DFT results

crystal; symmetry; case; theory; result; expt.
Al2N3Sc; I-4m2; -1.5% uniaxial strain along [110]; PBEsol on HSE06 bands with spin–orbit coupling; "electron mobility at 300 K (mean over directions) 441.3 cm²/(V s); electron mobility at 300 K (along the stress) 453.4 cm²/(V s); electron mobility at 300 K (across the stress, on average) 435.2 cm²/(V s); hole mobility at 300 K (mean over directions) 30.13 cm²/(V s); hole mobility at 300 K (along the stress) 24.66 cm²/(V s); hole mobility at 300 K (across the stress, on average) 32.87 cm²/(V s)"; -
ZnTe; F-43m; -1% biaxial strain in the (110) plane; PBEsol on HSE06 bands with spin–orbit coupling; "electron mobility at 300 K (mean over directions) 1469 cm²/(V s); electron mobility at 300 K (in the strained plane, on average) 1451 cm²/(V s); electron mobility at 300 K (normal to the strained plane) 1506 cm²/(V s); hole mobility at 300 K (mean over directions) 239.2 cm²/(V s); hole mobility at 300 K (in the strained plane, on average) 291.0 cm²/(V s); hole mobility at 300 K (normal to the strained plane) 135.6 cm²/(V s)"; "ZnTe (F-43m): hole mobility = 0.01 m²/(V s) (300 K, p-type); unstrained ZnTe (sphalerite, F-43m): electron mobility = 340 cm²/(V s) (298 K)"